r²SCAN predicts that Hf4 Sc1 Zr4 [I4/mmm] has an electric field gradient (EFG) V_zz at scandium nuclei of 1.05 ×10²¹ V/m², a quadrupole asymmetry parameter for scandium of 0.00, a Sc NQCC (absolute value) of 5.60 MHz, a highest zero-field quadrupole resonance frequency of the Sc nuclei of 1.20 MHz, an electric field gradient (EFG) V_zz at hafnium nuclei of 0.29 ×10²¹ V/m² and a quadrupole asymmetry parameter for hafnium of 0.83.

r²SCAN gives Ba4Al3Sn [Pmm2] an electric field gradient (EFG) V_zz at tin nuclei of 6.26 ×10²¹ V/m² and a quadrupole asymmetry parameter for tin of 0.91.

r²SCAN gives Mg1 Sn9 Y2 [P4/mmm] an electric field gradient (EFG) V_zz at yttrium nuclei of 0.33 ×10²¹ V/m², a quadrupole asymmetry parameter for yttrium of 0.00, an electric field gradient (EFG) V_zz at magnesium nuclei of 0.15 ×10²¹ V/m², a quadrupole asymmetry parameter for magnesium of 0.00, a Mg NQCC (absolute value) of 0.723 MHz and a highest zero-field quadrupole resonance frequency of the Mg nuclei of 0.217 MHz.

r2SCAN+rVV10 gives C11H13NO3 [P-1] an electric field gradient (EFG) V_zz at nitrogen nuclei of -7.57 ×10²¹ V/m², a quadrupole asymmetry parameter for nitrogen of 0.33, a N NQCC (absolute value) of 3.74 MHz and a highest zero-field quadrupole resonance frequency of the N nuclei of 3.11 MHz.

r2SCAN+rVV10 predicts that Al1 K8 Sb4 [Fd-3m] has an electric field gradient (EFG) V_zz at aluminum nuclei of 0.00 ×10²¹ V/m², an electric field gradient (EFG) V_zz at antimony nuclei of 16.8 ×10²¹ V/m², a quadrupole asymmetry parameter for antimony of 0.00, a Sb NQCC (absolute value) of 220 MHz and a highest zero-field quadrupole resonance frequency of the Sb nuclei of 66.1 MHz.

r²SCAN predicts that Ge2 Rh1 [C2/m] has an electric field gradient (EFG) V_zz at rhodium nuclei of 3.48 ×10²¹ V/m² and a quadrupole asymmetry parameter for rhodium of 0.87.

r2SCAN+rVV10 gives Cl1 Cu6 I5 [P3m1] an electric field gradient (EFG) V_zz at chlorine nuclei of 1.79 ×10²¹ V/m², a quadrupole asymmetry parameter for chlorine of 0.00, a Cl NQCC (absolute value) of 3.54 MHz and a highest zero-field quadrupole resonance frequency of the Cl nuclei of 1.77 MHz.

r²SCAN predicts that Co1 Mg2 [I4/mcm] has an electric field gradient (EFG) V_zz at magnesium nuclei of -2.51 ×10²¹ V/m², a quadrupole asymmetry parameter for magnesium of 0.31, a Mg NQCC (absolute value) of 12.1 MHz, a highest zero-field quadrupole resonance frequency of the Mg nuclei of 3.56 MHz, an electric field gradient (EFG) V_zz at cobalt nuclei of 1.96 ×10²¹ V/m² and a quadrupole asymmetry parameter for cobalt of 0.00.

r²SCAN gives Al1 Ni2 Pt5 Y2 [P4/mbm] an electric field gradient (EFG) V_zz at aluminum nuclei of -0.82 ×10²¹ V/m², a quadrupole asymmetry parameter for aluminum of 0.00, an Al NQCC (absolute value) of 2.92 MHz and a highest zero-field quadrupole resonance frequency of the Al nuclei of 0.875 MHz.

r²SCAN gives Ca2 Mg1 Zn2 [Cmmm] an electric field gradient (EFG) V_zz at calcium nuclei of 0.66 ×10²¹ V/m², a quadrupole asymmetry parameter for calcium of 0.73, a Ca NQCC (absolute value) of 0.654 MHz, a highest zero-field quadrupole resonance frequency of the Ca nuclei of 0.132 MHz, an electric field gradient (EFG) V_zz at magnesium nuclei of -1.51 ×10²¹ V/m² and a quadrupole asymmetry parameter for magnesium of 0.25.

r²SCAN predicts that Mn1 Pt6 W1 [P4/mmm] has an electric field gradient (EFG) V_zz at tungsten nuclei of 2.74 ×10²¹ V/m², a quadrupole asymmetry parameter for tungsten of 0.05, an electric field gradient (EFG) V_zz at manganese nuclei of 1.33 ×10²¹ V/m², a quadrupole asymmetry parameter for manganese of 0.04, a Mn NQCC (absolute value) of 10.6 MHz and a highest zero-field quadrupole resonance frequency of the Mn nuclei of 3.17 MHz.

r2SCAN+rVV10 predicts that C36H30As2N2O4Pd [P-1] has an electric field gradient (EFG) V_zz at nitrogen nuclei of -6.77 ×10²¹ V/m², a quadrupole asymmetry parameter for nitrogen of 0.27, a N NQCC (absolute value) of 3.34 MHz, a highest zero-field quadrupole resonance frequency of the N nuclei of 2.73 MHz, an electric field gradient (EFG) V_zz at arsenic nuclei of -13.7 ×10²¹ V/m² and a quadrupole asymmetry parameter for arsenic of 0.07.